{"compound": "Mg₃SnTe₄", "space_group": "P2/c", "method": "r²SCAN+rVV10", "remark": "without LO-TO splitting", "highest-frequency Γ mode without LO–TO splitting [1/cm]": 239}
{"compound": "lanthanum oxyselenide", "space_group": "P6₃/mmc", "system": "at 300 K", "method": "r²SCAN", "cutoff frequency for 50% of the phonon heat transport [1/cm]": 70, "cutoff frequency for 90% of the phonon heat transport [1/cm]": 121}
{"compound": "FeCo₅", "space_group": "P3̄m1", "method": "r²SCAN", "formation energy from the elements [eV atom⁻¹]": -0.07}
{"compound": "Ba₂ZnO₃", "space_group": "C2/c", "method": "r²SCAN", "Froehlich coupling parameter of the electron polaron": 2.06, "e⁻ polaron binding energy [meV]": 103, "e⁻ polaron eff. mass [m₀]": 0.57, "αh": 6.68, "average longitudinal optical (LO) phonon energy [meV]": 49}